Calculations on a SrC₂O₂N₂(11-20) slab (R3c, No. 161) (O termination above O and Sr) with DFT-r2SCAN yield a surface energy of 0.8 J/m².

With DFT-HSE06, we obtain for a Ba₃Pd₇In₂(100) slab (C2/m, No. 12) (4.7 Å film) (remark: doubtful: it includes the strain energy of another functional's geometry) a surface energy of 0.8 J/m².

Calculations on a LiErO₂(101) slab (I4₁/amd, No. 141) (Li termination above O) with DFT-r2SCAN yield a surface energy of 1.0 J/m².

Calculations on the (100) surface of Mg4PdAl (I422) (10.1 Å film) with DFT-HSE06 (remark: doubtful: it includes the strain energy of another functional's geometry) yield a surface energy of 0.9 J/m².

Calculations on a Sr₂₆Zn₁₂HfO₄₀(010) slab (Cm, No. 8) with DFT-r2SCAN yield a surface energy of 0.7 J/m².

Calculations on a Na₄GaAl₂Si₃O₁₂Br(100) slab (Cc, No. 9) with DFT-r2SCAN (remark: perhaps lowered by a distortion) yield a surface energy of 1.1 J/m².

With DFT-r2SCAN, we obtain for the (001) surface of La2NiRuGe2 (P-4m2) a surface energy of 0.4 J/m².

Calculations on a SrAcIn(11-23) slab (P6₃/mmc, No. 194) with DFT-r2SCAN (remark: perhaps lowered by a distortion) yield a surface energy of 0.7 J/m².

Calculations on the (102) surface of SiP4SeCl2 (P21/c) with r2SCAN+rVV10 (remark: perhaps lowered by a distortion) yield a surface energy of 0.3 J/m².

Calculations on the (110) surface of TiRh2Al3 (P4/mmm) (6.2 Å film) with PET-OMAD-S (machine-learned potential) yield a surface energy of 1.9 J/m².

With DFT-r2SCAN, we obtain for a V₂WSi₂(100) slab (P4/mbm, No. 127) (12.9 Å film) a surface energy of 2.5 J/m².

Calculations on a BaMnRuP₂(100) slab (I-4m2, No. 119) (3.9 Å film) with DFT-PBEsol yield a surface energy of 1.4 J/m².

With DFT-PBEsol, we obtain for a La₄Ir(001) slab (I4₁/amd, No. 141) a surface energy of 0.8 J/m².

Calculations on a Ta₄MoC₄(310) slab (I4/m, No. 87) with DFT-PBEsol yield a surface energy of 2.3 J/m².

With DFT-r2SCAN, we obtain for the (211) surface of cubic SrZrO3 (Pm-3m) a surface energy of 1.4 J/m².

Calculations on a Sc₂NiIr₅B₂(100) slab (P4/mbm, No. 127) (no spin) with DFT-r2SCAN yield a surface energy of 2.5 J/m².

With DFT-r2SCAN, we obtain for a K₂S₂O₈(010) slab (P-1, No. 2) (O termination above K) a surface energy of 0.2 J/m².

Calculations on a Ba₄SrO₄(0001) slab (R-3m, No. 166) with DFT-r2SCAN yield a surface energy of 0.5 J/m².

Calculations on the (10-10) surface of NaSnP (P63mc) with r2SCAN+rVV10 yield a surface energy of 0.7 J/m².

Calculations on the (01-14) surface of Ge2P2Se5 (P-3m1) with r2SCAN+rVV10 (remark: perhaps lowered by a distortion) yield a surface energy of 0.2 J/m².

With DFT-r2SCAN, we obtain for the (110) surface of BaCuAl (P213) a surface energy of 0.7 J/m².

With r2SCAN+rVV10, we obtain for the (011) surface of alpha-SnSe (Pnma) (ending in Se over Sn) a surface energy of 0.5 J/m².

With DFT-r2SCAN, we obtain for the (10-10) surface of CdSnCl6 (R-3) (9.0 Å film) a surface energy of 0.2 J/m².

With DFT-r2SCAN, we obtain for a Ti₆O₂N(11-22) slab (P-31m, No. 162) a surface energy of 2.2 J/m².